{"formula": "La3Ga2Ge4", "sg": "C2/m", "case": "(001) surface, 8.5 Å film", "xc": "r²SCAN+SOC", "work function Φ [eV]": 3.93}
{"formula": "Mo3Al8", "sg": "C2/m", "case": "(100)-oriented surface, 4.5 Å slab", "xc": "DFT (LDA)", "work function Φ [eV]": 4.21}
{"formula": "Pd3S", "sg": "Cmcm", "case": "(100)-oriented surface, 14.6 Å slab", "xc": "v2-sregTM", "work function Φ [eV]": 4.25}
{"formula": "Ru2Be2Ga", "sg": "P4/mbm", "case": "(100)-oriented surface", "xc": "DFT-r2SCAN", "work function Φ [eV]": 4.55}
{"formula": "HfTaW2Si2", "sg": "Fmm2", "case": "(110)-oriented surface, 6.5 Å slab", "xc": "DFT-PBEsol", "work function Φ [eV]": 4.26}
{"formula": "SmRhIn", "sg": "P-62m", "case": "(10-10) surface, ending in Sm over Rh", "xc": "DFT-r2SCAN", "work function Φ [eV]": 3.11}
{"formula": "Li4LaPd2", "sg": "P42/mnm", "case": "(100)-oriented surface", "xc": "DFT-r2SCAN", "work function Φ [eV]": 2.70}
{"formula": "Th5BS4", "sg": "I4/m", "case": "(110)-oriented surface", "xc": "DFT-r2SCAN", "work function Φ [eV]": 2.56}
{"formula": "Ca3Rh4Al12", "sg": "P63/mmc", "case": "(10-11)-oriented surface, Al termination above Al and 2 Ca", "xc": "DFT-r2SCAN", "work function Φ [eV]": 3.34}
{"formula": "MgIrIn", "sg": "Pmmm", "case": "(111) surface", "xc": "DFT-r2SCAN", "work function Φ [eV]": 4.21}
{"formula": "ZrAg2", "sg": "P6/mmm", "case": "(21-30)-oriented surface", "xc": "DFT-r2SCAN", "work function Φ [eV]": 4.27}
{"formula": "HfTa5Mo6", "sg": "Immm", "case": "(001)-oriented surface, 6.8 Å slab", "xc": "DFT-PBEsol", "work function Φ [eV]": 4.81}
{"formula": "AgZnAl2", "sg": "R-3m", "case": "(10-17)-oriented surface", "xc": "DFT-r2SCAN", "work function Φ [eV]": 4.27}
{"formula": "tantalum carbosulfide", "case": "2D form", "xc": "DFT-r2SCAN", "work function Φ [eV]": 5.49}
{"formula": "tantalum hemicarbide", "sg": "P-31m", "case": "(2-1-12)-oriented surface", "xc": "DFT-r2SCAN", "work function Φ [eV]": 4.04}
{"formula": "BaPd2Zn2", "sg": "Fddd", "case": "(110)-oriented surface", "xc": "DFT-r2SCAN", "work function Φ [eV]": 2.96}
{"formula": "Pd3Te2", "sg": "R32", "case": "(0001)-oriented surface, 7.9 Å slab", "xc": "DFT-HSE06", "work function Φ [eV]": 5.32}
{"formula": "YPtP", "sg": "P-6m2", "case": "(10-11) surface, ending in P over Y", "xc": "DFT-r2SCAN", "work function Φ [eV]": 3.92}
{"formula": "Ti2Ta3Mo4", "sg": "I4/mmm", "case": "(103) surface", "xc": "DFT-r2SCAN", "work function Φ [eV]": 3.91}
{"formula": "BaZn2InSn", "sg": "P4/nmm", "case": "(100)-oriented surface, 7.0 Å slab", "xc": "vdW-DF-C09", "work function Φ [eV]": 3.11}
{"formula": "Hf", "sg": "P63/mmc", "case": "(10-12) surface, ending in Hf over 2 Hf", "xc": "DFT-r2SCAN", "work function Φ [eV]": 4.07, "lab value": "Hf (cubic, Im-3m): work function 3.53 eV (high-temperature phase, wire heated in vacuum, thermionic emission)"}
{"formula": "Rh3Se8", "sg": "R-3", "case": "(11-20)-oriented surface, RhSe2 termination above Se", "xc": "DFT-r2SCAN", "work function Φ [eV]": 5.07}
{"formula": "RhGe4", "sg": "P3121", "case": "(10-10)-oriented surface, 8.9 Å slab", "xc": "WC", "work function Φ [eV]": 4.38}
{"formula": "Ta2OsSi", "sg": "P42/n", "case": "(110) surface", "xc": "DFT-PBEsol", "work function Φ [eV]": 4.25}
{"formula": "TbRhIn", "sg": "P-62m", "case": "(11-21)-oriented surface, RhIn termination above Tb", "xc": "DFT-r2SCAN", "work function Φ [eV]": 3.98}
{"formula": "Y2MgFeC", "sg": "P4/mmm", "case": "(110)-oriented surface, half a plane of Y termination above MgFeC", "xc": "DFT-r2SCAN", "work function Φ [eV]": 2.85}
{"formula": "Ti2CoGa3", "sg": "P63/mmc", "case": "(10-10)-oriented surface, 8.7 Å slab", "xc": "DFT-PBEsol", "work function Φ [eV]": 4.00}
{"formula": "Sc3Ni2RhSn3", "sg": "P-62m", "case": "(11-21) surface, ending in 2 Ni over 2 Sc", "xc": "DFT-r2SCAN", "work function Φ [eV]": 3.84}
{"formula": "Hf8C4N", "sg": "R-3m", "case": "(10-11) surface, ending in half a plane of C over 4 Hf", "xc": "DFT-r2SCAN", "work function Φ [eV]": 4.89}
{"formula": "Y2RuNi", "sg": "Fm-3m", "case": "(110)-oriented surface, 4.7 Å slab", "xc": "HSEsol", "work function Φ [eV]": 3.08}
{"formula": "MnFe2Co4Ge", "sg": "I4/mmm", "case": "(100)-oriented surface", "xc": "DFT-r2SCAN", "work function Φ [eV]": 4.78}
{"formula": "Mg4Pd3Au", "sg": "R-3m", "case": "(10-11)-oriented surface, half a plane of Au termination above Mg", "xc": "DFT-r2SCAN", "work function Φ [eV]": 3.88}